Computed values

[DFT-HSE06] KBaSb (P63/mmc): elastic constant C44 = 16.98 GPa, Poisson's ratio (Hill average) = 0.260, longitudinal speed of sound in a polycrystal = 3.162 km/s, transverse speed of sound in a polycrystal = 1.800 km/s, elastic Debye temperature = 175.6 K
[PET-OMat-S (machine-learned potential)] tetragonal GaAu3Se4 (I-42m, no. 121): elastic constant C44 = 20.87 GPa, highest zone-centre vibration of the computed cell = 208.6 cm⁻¹, Poisson's ratio (Hill average) = 0.399, longitudinal speed of sound in a polycrystal = 3.254 km/s, transverse speed of sound in a polycrystal = 1.332 km/s, elastic Debye temperature = 152.0 K
[SevenNet-0 (machine-learned potential)] rhombohedral InYSSe (R3m, no. 160): elastic constant C44 = 10.27 GPa, Poisson's ratio (Hill average) = 0.316, longitudinal speed of sound in a polycrystal = 3.455 km/s, transverse speed of sound in a polycrystal = 1.792 km/s, elastic Debye temperature = 197.3 K
[SevenNet-l3i5 (machine-learned potential)] rhombohedral Pt4BaO8 (R-3m, no. 166): elastic constant C44 = 17.66 GPa, Poisson's ratio (Hill average) = 0.278, longitudinal speed of sound in a polycrystal = 3.630 km/s, transverse speed of sound in a polycrystal = 2.013 km/s, elastic Debye temperature = 262.0 K
[DFT-PBEsol] tetragonal BiIn2CuSe2 (I-4m2, no. 119): elastic constant C44 = 17.36 GPa, Poisson's ratio (Hill average) = 0.366, longitudinal speed of sound in a polycrystal = 3.285 km/s, transverse speed of sound in a polycrystal = 1.509 km/s, elastic Debye temperature = 166.2 K
[MACE-MPA-0 (machine-learned potential)] rhombohedral Cr9W4 (R-3m, no. 166): elastic constant C44 = 78.48 GPa, Poisson's ratio (Hill average) = 0.309, longitudinal speed of sound in a polycrystal = 5.146 km/s, transverse speed of sound in a polycrystal = 2.703 km/s, elastic Debye temperature = 381.1 K
[SevenNet-l3i5 (machine-learned potential)] MoPt2Cu (P4/mmm): elastic constant C44 = 79.52 GPa, Poisson's ratio (Hill average) = 0.327, longitudinal speed of sound in a polycrystal = 4.331 km/s, transverse speed of sound in a polycrystal = 2.194 km/s, elastic Debye temperature = 297.8 K
[MACE-MPA-0 (machine-learned potential)] tetragonal NiRuLaP2 (I-4m2, no. 119): elastic constant C44 = 33.19 GPa, Poisson's ratio (Hill average) = 0.326, longitudinal speed of sound in a polycrystal = 4.793 km/s, transverse speed of sound in a polycrystal = 2.433 km/s, elastic Debye temperature = 315.3 K
[PET-MAD-S 1.6 (machine-learned potential)] rhombohedral TlSbF6 (thallium hexafluoroantimonate) (R-3m, no. 166), started as R-3m: elastic constant C44 = 5.20 GPa, Poisson's ratio (Hill average) = 0.302, longitudinal speed of sound in a polycrystal = 2.432 km/s, transverse speed of sound in a polycrystal = 1.295 km/s, elastic Debye temperature = 168.1 K
[DFT-HSE06] tetragonal CrGe2 (I4/mmm, no. 139): elastic constant C44 = 162.4 GPa, Poisson's ratio (Hill average) = 0.180, longitudinal speed of sound in a polycrystal = 6.590 km/s, transverse speed of sound in a polycrystal = 4.119 km/s, elastic Debye temperature = 569.0 K
[SevenNet-0 (machine-learned potential)] Ba3NdZn4 (P4/mmm): elastic constant C44 = 10.69 GPa, Poisson's ratio (Hill average) = 0.307, longitudinal speed of sound in a polycrystal = 2.673 km/s, transverse speed of sound in a polycrystal = 1.411 km/s, elastic Debye temperature = 148.2 K
[DFT-PBEsol] trigonal RuNaRbF6 (P312, no. 149): elastic constant C44 = 11.62 GPa, largest spin moment on one atom = 1.267 μB, Poisson's ratio (Hill average) = 0.322, longitudinal speed of sound in a polycrystal = 3.238 km/s, transverse speed of sound in a polycrystal = 1.660 km/s, elastic Debye temperature = 210.0 K
[DFT-PBEsol] Cs2SnH6 (Fm-3m): elastic constant C44 = 7.94 GPa, Poisson's ratio (Hill average) = 0.286, longitudinal speed of sound in a polycrystal = 2.516 km/s, transverse speed of sound in a polycrystal = 1.378 km/s, elastic Debye temperature = 172.7 K
[PET-MAD-S 1.6 (machine-learned potential)] tetragonal Ru3WTa4 (P4/mmm, no. 123): elastic constant C44 = 87.19 GPa, highest zone-centre vibration of the computed cell = 189.6 cm⁻¹, Poisson's ratio (Hill average) = 0.329